First-principles data

| Crystal | Space group | Method | Cell volume V (Z = 4) [Å³] |
|---|---|---|---|
| PbO | Fm-3m | r2SCAN meta-GGA | 142.2 |